Calculated properties

| formula | space group | case | method | remark | result |
|---|---|---|---|---|---|
| K2Na2CeO4 | C2/m, No. 12 | - | DFT (r2SCAN) | - | rms displacement along one axis at 0 K (K) 0.059 Å; rms displacement along one axis at 0 K (Na) 0.062 Å; rms displacement along one axis at 0 K (Ce) 0.033 Å; rms displacement along one axis at 0 K (O) 0.063 Å |
| La4Rh6O19 | I23, No. 197 | - | DFT (r2SCAN) | - | formation energy -1.9 eV/atom |
| glassy 95.8SiO2·4.2B2O3 | - | - | r2SCAN+rVV10 | a learned potential made the glass; the cells have voids; this method failed its lab check; its conductivities tend to be low | Allen-Feldman thermal conductivity (100 K) 0.465 W/(m K); Allen-Feldman thermal conductivity (150 K) 0.644 W/(m K); Allen-Feldman thermal conductivity (200 K) 0.769 W/(m K); Allen-Feldman thermal conductivity (250 K) 0.859 W/(m K); Allen-Feldman thermal conductivity (400 K) 1.02 W/(m K); Allen-Feldman thermal conductivity (500 K) 1.08 W/(m K) |
| MgCo6Ga6 | Immm | - | DFT (r2SCAN) | - | magnetic moment 0.7 μB/atom |
| ordered Sr0.5Ca0.5CuSb | P-3m1, No. 164 | - | DFT (r2SCAN) | - | nearest neighbours (Cu–Sb) 2.58 Å; nearest neighbours (Ca–Cu) 3.25 Å; nearest neighbours (Sr–Sb) 3.41 Å |
| Cu3Mg2SbO6 | R-3c | - | hybrid DFT (HSE06) | - | theoretical band gap 2.5 eV |
| Sc4CuZn2Ga | R-3m, No. 166 | - | DFT (r2SCAN) | metallic, and in good metals electrons carry most of the heat | bulk over shear modulus 1.77; longitudinal sound speed 5.46 km/s; transverse sound speed 3.10 km/s; mean sound speed 3.45 km/s; Debye temperature 390 K; minimum lattice thermal conductivity 0.94 W/(m K) |
| hexagonal InN(0001)A with a tetragonal PtS(100) overlayer | - | - | r2SCAN+rVV10 with HSE06 band edges | - | valence offset (film less substrate) 0.800 eV; conduction offset (film less substrate) 1.68 eV |
| BiCuO3 | Pnma, No. 62 | V(O)[0], Wyckoff 8d, x = 0.17, y = 0.5, z = 0.82, oxygen-rich growth | DFT (r2SCAN) | - | unrelaxed formation energy 2.29 eV; change of net moment 0.0 μB |
| RbTe3 | C2/m, No. 12 | - | hybrid DFT (HSE06) | - | theoretical least direct gap 0.57 eV; theoretical band gap with spin-orbit coupling 0.21 eV; theoretical least direct gap with spin-orbit coupling 0.51 eV |
| Y5AuSb2 | Pnma | - | r2SCAN+rVV10 | - | states at the Fermi level per eV per atom of its element (Y 4d) 0.95; states at the Fermi level per eV per atom of its element (Au 5d) 0.098; states at the Fermi level per eV per atom of its element (Sb 5s) 0.007; states at the Fermi level per eV per atom of its element (Sb 5p) 0.077 |
| NiSn2O5 | P21/c, No. 14 | - | r2SCAN+U+rVV10 | - | largest atomic moment 1.64 μB; magnetisation 0.00 T; lead of parallel spins over the best other order -64 meV per magnetic atom |
| VMnCoCu | Pmmm, No. 47 | - | DFT-LDA | doubtful | lowest optical phonon at the zone centre (negative if imaginary) 184.0 cm⁻¹ |
| Ca2Pd2Zn15 | R-3m, No. 166 | - | DFT (r2SCAN) | - | width of hyperbolic range 0.00 eV; mean interband ε2 from 800 to 2500 nm 70 |
| LaAgIn6 | Cmmm | - | DFT (r2SCAN) | - | interband ε2 (3 eV) 8.6; interband ε2 (5 eV) 3.9 |
| La8Zn2Ge | C2/m, No. 12 | - | DFT (r2SCAN) | - | interband ε2 (0.5 eV) 89; interband ε2 (0.75 eV) 67; interband ε2 (1 eV) 52; interband ε2 (1.25 eV) 43; interband ε2 (1.5 eV) 35; interband ε2 (2 eV) 23 |
| NiAgSn2(01-11) | P-3m1, No. 164 | non-spin-polarized | r2SCAN+rVV10 | - | surface energy 1.2 J/m2 |
| Sr8N4O(001) | F-43m, No. 216 | film 10.8 angstroms in thickness | HISS+SOC | doubtful: it includes the strain energy of another functional's geometry | surface energy 0.5 J/m2 |
| ZnTiTeO6 | P-31c, No. 163 | - | DFT (r2SCAN) | - | r2SCAN gap without the coupling 2.88 eV |
| NaSi2N3 | P31, No. 144 | - | DFT (r2SCAN) | - | shear modulus 96 GPa; Young's modulus 244 GPa |
| MgTiCuIn | P4mm | - | DFT (r2SCAN) | - | states at the Fermi level 0.41 per eV per atom |
| LaMgNi2Ga2 | P-3m1 | at 6 GPa | PET-OMat-S (machine-learned potential) | - | lowest optical phonon at the zone centre (negative if imaginary) 85.61 cm⁻¹ |
| Li2SnVBr6 | R3 | - | r2SCAN+U+rVV10 | - | hole mass (in the ab plane) 5.8 m_e; hole mass (along c) 22 m_e |
| Li2BiIO6 | Fm-3m | - | r2SCAN+D4 | doubtful: it includes the strain energy of another functional's geometry | formation energy -1.1 eV/atom |
| MnSb2S4 | C2/m, No. 12 | - | hybrid DFT (HSE06) | - | electronic permittivity 7.41; refractive index 2.72; birefringence 0.594; reflectance below the gap 0.214; electronic polarisability 28.8 Å³ per formula unit |
| Zn2Cr3O8 | P63mc, No. 186 | for T = 600 K | r2SCAN+U | - | frequency below which heat is carried (50%) 75 cm-1; frequency below which heat is carried (90%) 228 cm-1 |
| SrLa2Pd9 | R-3m | at 4 GPa | DFT (r2SCAN) | - | theoretical band gap 0.0 eV |
| Na2BaSi2O6 | P21, No. 4 | holes | HSE06+SOC | - | Seebeck coefficient at 900 K (doping 1e+18 per cm³) 816 μV/K; Seebeck coefficient at 900 K (doping 1e+19 per cm³) 617 μV/K; Seebeck coefficient at 900 K (doping 1e+20 per cm³) 419 μV/K; Seebeck coefficient at 900 K (doping 1e+21 per cm³) 225 μV/K |
| brannerite-type MgV2O6 | C2/m, No. 12 | - | DFT (r2SCAN) | - | bulk modulus 59 GPa |
| BaZnP2O7 | P-1, No. 2 | - | r2SCAN+D4 | - | formation energy -2.7 eV/atom |
| TiNb4Mo3 | Pmmm | - | DFT (r2SCAN) | - | bulk modulus 200 GPa |
| RbPbI2F | P4/mmm | - | hybrid DFT (HSE06) | - | theoretical band gap 2.1 eV |